DFT results

With PBEsol+DMFT, we obtain for Pd3Ge (I4/mcm) (at 9 GPa) an electronic heat capacity coefficient γ of 1.360 mJ/(mol K²).
Calculations on VCoIrZn (F-43m) with DFT-r2SCAN yield an energy above hull of 0.0 meV/atom, a cohesive energy of 4.85 eV/atom, a states at Fermi level of 0.40 per eV per atom, an unenhanced Sommerfeld coefficient of 3.80 mJ/(mol K²), a density of 11.9 g/cm³ and a formation energy with spin-orbit coupling of -0.343 eV/atom.
With r2SCAN+rVV10, we obtain for Sr8IrAu2 (C2/m) an energy above hull of 68 meV/atom, a cohesive energy of 3.11 eV/atom, a states at Fermi level of 0.69 per eV per atom, an unenhanced Sommerfeld coefficient of 17.8 mJ/(mol K²), a density of 4.60 g/cm³ and a formation energy with spin-orbit coupling of -0.293 eV/atom.
Calculations on CuHg2BSe4 (I-4) with r2SCAN, harmonic yield a ratio of the lowest phonon gap's upper edge to its lower (1 if there is no gap) by r2SCAN of 1.06, a zero-point energy by r2SCAN of 32.2 meV per atom and a vibrational entropy at 298 K by r2SCAN of 314.4 J/(mol K).
With PBEsol+DMFT, we obtain for Fe5NiAl6(010) surface (Cmmm) (12.1 Å film) an electronic heat capacity coefficient γ of 94.34 mJ/(mol K²).
With DFT-r2SCAN, we obtain for La2Pd5Sb3 (Cmc2_1) an energy above hull of 53 meV/atom, a cohesive energy of 4.49 eV/atom, a states at Fermi level of 0.40 per eV per atom, an unenhanced Sommerfeld coefficient of 9.5 mJ/(mol K²), a density of 8.99 g/cm³ and a formation energy with spin-orbit coupling of -0.886 eV/atom.
With r2SCAN+rVV10, we obtain for a-Ge-Te-Sb (30 at.% Te and 25 at.% Sb, balance Ge) (remark: a learned potential made the glass) a vibrational entropy at 300 K of 5.23 k_B per atom and a zero-point energy of 23.0 meV/atom.
With DFT-r2SCAN, we obtain for LaAg2 (Imma) a vibrational entropy (50 K) of 29.4 J/(mol K), a vibrational entropy (100 K) of 68.1 J/(mol K), a vibrational entropy (200 K) of 116.1 J/(mol K), a vibrational entropy (298 K) of 145.2 J/(mol K), a vibrational entropy (600 K) of 196.8 J/(mol K) and a vibrational entropy (1000 K) of 234.9 J/(mol K).
Calculations on NbNi2Ru (P4/mmm) with DFT-r2SCAN yield an energy above hull of 0.0 meV/atom, a cohesive energy of 5.77 eV/atom, a states at Fermi level of 0.65 per eV per atom, an unenhanced Sommerfeld coefficient of 6.08 mJ/(mol K²) and a density of 10.02 g/cm³.
Calculations on Pd3Au2In2 (C2/m) with PBEsol+DMFT yield an electronic heat capacity coefficient γ of 4.865 mJ/(mol K²).
Calculations on FeAl5Cd (Ama2) with PBEsol+DMFT yield an electronic heat capacity coefficient γ of 5.670 mJ/(mol K²).
With DFT-r2SCAN, we obtain for AgCuHgSiSe4 (I-4) a vibrational entropy (50 K) of 67.2 J/(mol K), a vibrational entropy (100 K) of 144.8 J/(mol K), a vibrational entropy (200 K) of 255.2 J/(mol K), a vibrational entropy (298 K) of 328.0 J/(mol K), a vibrational entropy (600 K) of 462.4 J/(mol K) and a vibrational entropy (1000 K) of 564.0 J/(mol K).
With PBEsol+DMFT, we obtain for TiNb2Mn3 (P4/mmm) (+3.6% uniaxial strain along [001], other dimensions held) an electronic heat capacity coefficient γ of 20.142 mJ/(mol K²).
Calculations on La6Bi3AsTe2 (C2/m) with r2SCAN+rVV10 yield an energy above hull of 25 meV/atom, a cohesive energy of 5.01 eV/atom, a states at Fermi level of 0.38 per eV per atom, an unenhanced Sommerfeld coefficient of 10.8 mJ/(mol K²), a density of 7.23 g/cm³ and a formation energy with spin-orbit coupling of -1.579 eV/atom.
With DFT-r2SCAN, we obtain for Co6Be5Si (Cmmm) an energy above hull of 1 meV/atom, a cohesive energy of 4.64 eV/atom, a states at Fermi level of 0.49 per eV per atom, an unenhanced Sommerfeld coefficient of 13.9 mJ/(mol K²) and a density of 6.73 g/cm³.
With DFT-r2SCAN, we obtain for La2YNi9 (R-3m) an energy above hull of 10 meV/atom, a cohesive energy of 4.77 eV/atom, a states at Fermi level of 0.71 per eV per atom, an unenhanced Sommerfeld coefficient of 20.0 mJ/(mol K²) and a density of 8.41 g/cm³.
Calculations on Sr2CuPd3P4 (P-4m2) (-3% biaxial strain in the (001) plane) with PBEsol+DMFT yield an electronic heat capacity coefficient γ of 7.40 mJ/(mol K²).
Calculations on Pd8AgBi2 (C2/m) with DFT-r2SCAN yield an energy above hull of 38 meV/atom, a cohesive energy of 3.82 eV/atom, a states at Fermi level of 0.39 per eV per atom, an unenhanced Sommerfeld coefficient of 10.1 mJ/(mol K²), a density of 12.18 g/cm³ and a formation energy with spin-orbit coupling of -0.126 eV/atom.
Calculations on FeS2O6 (P-1) with r2SCAN+U yield an isochoric heat capacity (50 K) of 31.5 J/(mol K), an isochoric heat capacity (100 K) of 72.0 J/(mol K), an isochoric heat capacity (200 K) of 120.6 J/(mol K), an isochoric heat capacity (298 K) of 150.3 J/(mol K), an isochoric heat capacity (600 K) of 194.4 J/(mol K) and an isochoric heat capacity (1000 K) of 211.5 J/(mol K).
With r2SCAN+U, we obtain for Ni5O8 (C2/m) an isochoric heat capacity (50 K) of 16 J/(mol K), an isochoric heat capacity (100 K) of 62 J/(mol K), an isochoric heat capacity (200 K) of 161 J/(mol K), an isochoric heat capacity (298 K) of 225 J/(mol K), an isochoric heat capacity (600 K) of 292 J/(mol K) and an isochoric heat capacity (1000 K) of 312 J/(mol K).
With DFT-r2SCAN, we obtain for Y8NSe3S4 (R-3m) an energy above hull of 58 meV/atom, a cohesive energy of 5.66 eV/atom, a states at Fermi level of 0.35 per eV per atom, an unenhanced Sommerfeld coefficient of 13.3 mJ/(mol K²) and a density of 5.27 g/cm³.
With DFT-r2SCAN, we obtain for Sc4AuSiN (Cmcm) an energy above hull of 97 meV/atom, a cohesive energy of 5.25 eV/atom, a states at Fermi level of 0.43 per eV per atom, an unenhanced Sommerfeld coefficient of 7.14 mJ/(mol K²), a density of 5.42 g/cm³ and a formation energy with spin-orbit coupling of -1.125 eV/atom.
Calculations on Rh2CuGe (P4/mmm) with DFT-r2SCAN yield an energy above hull of 90 meV/atom, a cohesive energy of 4.97 eV/atom, a states at Fermi level of 0.55 per eV per atom, an unenhanced Sommerfeld coefficient of 5.24 mJ/(mol K²) and a density of 10.81 g/cm³.
With DFT-r2SCAN, we obtain for K2Cu4Am4S9 (C2/m) an energy above hull of 8 meV/atom, a cohesive energy of 4.22 eV/atom, a states at Fermi level of 0.46 per eV per atom, an unenhanced Sommerfeld coefficient of 20.3 mJ/(mol K²), a density of 6.29 g/cm³ and a formation energy with spin-orbit coupling of -1.457 eV/atom.